crystal & space group & lab value & method & remark & result \\
\hline
TaMo4C (tantalum molybdenum carbide) & No. 129 & - & r2SCAN meta-GGA & - & ρ_calc 11.20 g/cc; signed distance to the hull of all other phases (positive above) 13 meV/atom; E_coh 6.57 eV/atom; DOS(EF) 0.50 per eV per atom \\
Ta-Ni-Rh compound Ta2Ni3Rh3 & No. 47 & - & DFT (PBEsol) & - & ρ_calc 13.38 g/cc; signed distance to the hull of all other phases (positive above) -1 meV/atom; DOS(EF) 0.53 per eV per atom \\
amorphous La–Ti–Ge–O (16.6 at.% La, 10.1 at.% Ti, 9.4 at.% Ge and 63.9 at.% O) & - & - & r2SCAN+rVV10 & a learned potential made the glass & volumetric mass density 5.246 g/cc; Young's modulus (Y) 84.716 GPa; mean cation coordination number 5.967; mean bond length 2.224 Å; formation energy per atom -3.146 eV/atom \\
amorphous SiAsSbSe (atomic ratio Si:As:Sb:Se = 18:19:5:58) & - & - & r2SCAN+rVV10 & a learned potential made the glass & density d 3.91 g/cc \\
Fe-In compound FeIn & No. 191 & - & r2SCAN meta-GGA & - & ρ_calc 7.631 g/cc; mean NN distance 2.684 Å; cell length a 5.295 Å; cell length c 4.588 Å; average of the 10 shortest interatomic distances from the Fe site 2.691 Å \\
amorphous Al–Si–Sc–O (18.1 at.% Al, 15.2 at.% Si, 3.7 at.% Sc and 63 at.% O) & - & - & a learned potential & - & volumetric mass density 2.665 g/cc; number density 76.830 atoms/nm³; mean cation coordination number 4.322 \\
ordered Sr0.5Ca0.5Te & No. 160 & - & r2SCAN meta-GGA & - & ρ_calc 4.488 g/cc; mean NN distance 3.242 Å; cell length a 4.547 Å; cell length c 23.73 Å; d_min(Ca–any atom) 3.196 Å \\
Mn3Co2Ge3 & P63/mcm & - & r2SCAN meta-GGA & - & ρ_calc 7.92 g/cc; signed distance to the hull of all other phases (positive above) 97 meV/atom; E_coh 3.97 eV/atom; DOS(EF) 0.41 per eV per atom \\
D019 Mg0.25Cd0.75 & - & - & r2SCAN meta-GGA & - & ρ_calc 7.14 g/cc; signed distance to the hull of all other phases (positive above) -4 meV/atom; E_coh 1.29 eV/atom; DOS(EF) 0.28 per eV per atom \\
A15 trivanadium silicide & - & density = 5.67 g/cm³ (A15, fast-neutron irradiated, hydrostatic weighing) & r2SCAN meta-GGA & - & ρ_calc 5.87 g/cc; signed distance to the hull of all other phases (positive above) -38 meV/atom; E_coh 5.18 eV/atom; DOS(EF) 1.21 per eV per atom \\
Zn2TeO5 & No. 15 & - & r2SCAN meta-GGA & - & ρ_calc 6.29 g/cc; signed distance to the hull of all other phases (positive above) 20 meV/atom; E_coh 3.80 eV/atom \\
Ca10Cs5Br2Cl2F21 & No. 63 & - & r2SCAN meta-GGA & - & ρ_calc 3.80 g/cc; signed distance to the hull of all other phases (positive above) 40 meV/atom; E_coh 4.92 eV/atom \\
Zr-Zn-Sn compound Zr6ZnSn & No. 200 & - & r2SCAN meta-GGA & - & ρ_calc 7.03 g/cc; signed distance to the hull of all other phases (positive above) 44 meV/atom; E_coh 5.11 eV/atom; DOS(EF) 1.02 per eV per atom \\
Ba3TiO5 (barium titanium oxide) & No. 140 & - & DFT (PBEsol) & - & ρ_calc 5.82 g/cc; signed distance to the hull of all other phases (positive above) -6 meV/atom \\
NiMgGe3As4 & No. 4 & - & r2SCAN+rVV10 & - & ρ_calc 5.30 g/cc; signed distance to the hull of all other phases (positive above) 101 meV/atom; E_coh 3.62 eV/atom; DOS(EF) 0.18 per eV per atom \\
Fe-Co-Ga compound Fe3Co3Ga2 & No. 47 & - & OFR2 & - & ρ_calc 8.78 g/cc; DOS(EF) 0.55 per eV per atom \\